CClN in I4mm, no. 107
functional: rVV10
cell volume V: 135.0 Å³
number of atoms in the cell: 6

LaYGa2S6 in P4/mmm, no. 123
functional: SevenNet-l3i5 (machine-learned potential)
cell volume V: 209.4 Å³
number of atoms in the cell: 10
volume per atom: 20.94 Å³